Ti$_{2}$MgO$_{4}$ [R3m, no. 160], wavelength: 555, thickness: 200
functional: DFT (r2SCAN)
contrast of the reflectance between polarisations at 555 nm: 45 points